{"compound": "rhombohedral Ba2 Bi1 O6 Ta1", "space_group": "R3̄", "system": "holes", "method": "r2SCAN + SOC", "thermopower S with 1e+18 carriers/cm³ at room temperature [uV/K]": 491, "thermopower S with 1e+19 carriers/cm³ at room temperature [uV/K]": 298, "thermopower S with 1e+20 carriers/cm³ at room temperature [uV/K]": 130, "thermopower S with 1e+21 carriers/cm³ at room temperature [uV/K]": 42}
{"compound": "orthorhombic C2 Ca1 N5 Si4 Ta1", "space_group": "Cmc2₁", "method": "r²SCAN", "computed E_g [eV]": 1.65}
{"compound": "Ta(110) on HfO₂(001) (baddeleyite type)", "method": "r2SCAN+rVV10", "remark": "this method failed a lab check: a work of adhesion's change between two substrates", "work of separation [J/m²]": 2.44, "work of adhesion (limited to the metal's work of cohesion) [J/m²]": 2.44, "θ_c [°]": 98.4}
{"compound": "SrLaIn", "space_group": "P3m1", "method": "r²SCAN", "number of 5p electrons per indium atom in filled states": 2.8, "E_F-referenced center of mass of the occupied In 5p partial DOS [eV]": -0.95}
{"compound": "TaCo4Al5", "space_group": "P4/mmm", "method": "HSE", "average DOS within approximately ±0.2 eV of the Fermi level [states/eV per atom]": 0.264, "VRH shear modulus G [GPa]": 135.7, "Hill-averaged Young's modulus [GPa]": 329.5, "elastic constant C11 [GPa]": 383.1, "elastic constant C12 [GPa]": 91.84, "elastic constant C13 [GPa]": 116.9}
{"compound": "half-Heusler TiPtGe", "method": "r2SCAN + SOC", "remark": "The undoped crystal's own electrons and holes change the coefficient by 10 μV/K or more up to 10¹⁹ per cm³ at 900 K, and the second set's often at heavier doping and lower temperature too. Those values hang on the gap, and on giving electrons and holes the same relaxation time", "intrinsic Seebeck coefficient at 600 K with DOS scattering [uV/K]": -368, "intrinsic Seebeck coefficient at 900 K with DOS scattering [uV/K]": -118}
{"compound": "monoclinic Ba1 O8 Te1 V2", "space_group": "P2₁/c", "system": "Hᵢ defect, at the chemical potential limit most favorable to the defect", "method": "r2SCAN with HSE06 band edges", "defect formation energy at the valence band maximum (q = +1) [eV]": -1.34}
{"compound": "TiNb2C2", "space_group": "C2/m", "system": "double counting: fixed, bands: r2scan, kelvin: 600", "method": "r2SCAN+DMFT at 600 K with a fixed double counting, paramagnetic", "gap in the paramagnetic DMFT spectral function [eV]": 0.0, "m*/m_band (DMFT)": 1.10, "DMFT Sommerfeld coefficient per mole of formula units [mJ/(mol K²)]": 5.3, "maximum persistent local magnetic moment along one axis in the paramagnetic state (DMFT) [μ_B]": 0.00, "maximum instantaneous local moment along a single axis (DMFT) [μ_B]": 1.68}
{"compound": "HfSiO4", "space_group": "I41/amd", "system": "Si vacancy", "method": "PBE0", "remark": "v_Si(0) can rearrange into a lower defect; v_Si can rearrange into a lower defect", "acceptor ionization energy (0/−1) [eV]": 2.68}
{"compound": "danburite (CaSi₂B₂O₈)", "system": "at T = 600 K", "method": "r²SCAN", "phonon frequency below which 50% of the heat is carried for a grain size of 100 nm [cm^-1]": 93, "phonon frequency below which 90% of the heat is carried for a grain size of 100 nm [cm^-1]": 452}
{"compound": "monoclinic Co1 Na4 O3", "space_group": "Cc", "method": "r2SCAN+U", "largest local moment [μ_B]": 2.38, "μ_0M [T]": 0.00, "energy by which FM order is favored over the best competing order [meV per magnetic atom]": -3}
{"compound": "tetragonal Be1 Cu2 S4 Si1", "space_group": "I4̄2m", "system": "Be_Cu defect, at the chemical potential limit most favorable to the defect", "method": "r2SCAN with HSE06 band edges", "defect formation energy at the valence band maximum (q = +1) [eV]": -0.17, "defect formation energy at the valence band maximum (q = -1) [eV]": 4.37}
{"compound": "monoclinic ordered K₀.₂Na₀.₈Br", "space_group": "C2/m", "method": "r2SCAN+rVV10", "average atomic basin volume of potassium from Bader analysis [Å3]": 20.1, "average atomic basin volume of sodium from Bader analysis [Å3]": 9.8, "average atomic basin volume of bromine from Bader analysis [Å3]": 43.1}
{"compound": "TbYCF2", "space_group": "P3m1", "method": "r²SCAN", "number of 5d electrons per terbium atom in filled states": 1.6, "mean energy of the filled terbium 5d states measured from the valence band edge [eV]": -2.93, "number of 4d electrons per yttrium atom in filled states": 1.5, "mean energy of the filled yttrium 4d states measured from the valence band edge [eV]": -2.89, "number of 2p electrons per carbon atom in filled states": 3.5, "mean energy of the filled carbon 2p states measured from the valence band edge [eV]": -0.66}
{"compound": "triclinic Cs4 P2 Pd1 S8", "space_group": "P1̄", "method": "r2SCAN+rVV10", "electron effective mass at 2° from [101̄] [m_e]": 1.4, "electron effective mass at 20° from [101] [m_e]": 25}
{"compound": "NaAlSe2", "space_group": "R-3m", "method": "r²SCAN", "m_e* [m_e]": 0.37}
{"compound": "monoclinic As2 Se1 Te2", "space_group": "P2₁/c", "method": "r2SCAN+rVV10", "volume [Å³ per atom]": 29.7}
{"compound": "LiCrS2", "space_group": "C2/m", "method": "GGA-PBEsol", "remark": "doubtful", "m_e* [m_e]": 0.70}
{"compound": "ZrAgAu4", "space_group": "F-43m", "system": "on the lattice of ZrAgCu4", "method": "MACE-MPA-0 (machine-learned potential)", "softest optical mode frequency at q = 0 (negative if unstable) [cm^-1]": -82.09}
{"compound": "monoclinic Li4 O6 Ru1 Si1", "space_group": "C2", "method": "r²SCAN", "enthalpy of formation [eV per atom]": -2.17}
{"compound": "β-Ga1.75Al0.25O3/β-Al1.25In0.5Ga0.25O3 heterojunction on β-Ga1.75Al0.25O3(010)", "method": "a dielectric-dependent hybrid + SOC", "remark": "this method failed a lab check: barrier for holes", "valence band offset (first layer relative to the second layer) [eV]": 0.155}
{"compound": "monoclinic P4 Ru5 Ti3", "space_group": "Pm", "method": "r²SCAN", "minimum ruthenium–phosphorus bond distance d_min [angstrom]": 2.29, "minimum titanium–phosphorus bond distance d_min [angstrom]": 2.55}
{"compound": "3R-NbS2", "space_group": "R3m", "method": "r2SCAN+rVV10 shifted to the HSE06 gap", "computed absorption onset energy minus bandgap [eV]": 0.11, "photon energy at which the direct absorption coefficient reaches 10 μm⁻¹ [eV]": 0.71, "α_dir(589 nm) [per μm]": 13, "ideal solar conversion efficiency of a 0.5 micron thick PV cell without phonon-assisted absorption [%]": 17.9}
{"compound": "amorphous Hf2Si2O5N2", "system": "P on Si's site, mean over sites", "method": "r²SCAN", "remark": "the same calculation in HSE06 failed its lab check in oxides; a learned potential made the glass", "(+1/0) CTL above the VBM [eV]": 3.04, "acceptor ionization energy (0/−1) [eV]": 1.90, "(+1/−1) CTL above the VBM [eV]": 2.47}
{"compound": "rhombohedral Na1 S6 U1 Y2", "space_group": "R3", "method": "r2SCAN+rVV10", "minimum uranium–sulfur bond distance d_min [angstrom]": 2.62, "minimum yttrium–sulfur bond distance d_min [angstrom]": 2.70, "minimum sodium–sulfur bond distance d_min [angstrom]": 2.77}
{"compound": "NaSi", "space_group": "C2/c", "system": "at 300 K", "method": "r²SCAN", "κ_L,a [W/(m·K)]": 0.74, "κ_L along b [W/(m·K)]": 0.60, "κ_L along c [W/(m·K)]": 0.71}
{"compound": "hexagonal Mo3 Se8 Ta1", "space_group": "P6̄m2", "system": "Te_Se defect (site 4 of 4), 1 of 24 replaced", "method": "DFT-LDA", "remark": "doubtful: it includes the strain energy of another functional's geometry", "energy of substitution [eV]": 0.66}
{"compound": "YPd", "space_group": "Cmcm", "system": "+1.2% uniaxial strain along [010]", "method": "r²SCAN", "softest optical mode frequency at q = 0 (negative if unstable) [cm^-1]": 91.17}
{"compound": "α-MnSe", "space_group": "Fm-3m", "method": "HISS", "remark": "not the ground state", "computed E_g [eV]": 1.51, "observed": "band gap = 2.5 eV (NaCl type)"}
{"compound": "MgSc5Ni4", "space_group": "P4/mmm", "system": "(101) surface, 12.4 Å film", "method": "BEEF-vdW", "work function Φ [eV]": 3.94}
{"compound": "rhombohedral Ga2 N1 P1", "space_group": "R3m", "system": "+1.5% equibiaxial strain in (0001)", "method": "SevenNet-0 (machine-learned potential)", "remark": "without LO-TO splitting", "ω_max(Γ) [cm^-1]": 485}
{"compound": "YbMnSi", "space_group": "Pnma", "method": "r²SCAN", "number of 5d electrons per ytterbium atom in filled states": 2.0, "E_F-referenced center of mass of the occupied Yb 5d partial DOS [eV]": -3.44, "number of 4f electrons per ytterbium atom in filled states": 13.7, "E_F-referenced center of mass of the occupied Yb 4f partial DOS [eV]": -0.32, "number of 3d electrons per manganese atom in filled states": 5.5, "E_F-referenced center of mass of the occupied Mn 3d partial DOS [eV]": -3.22}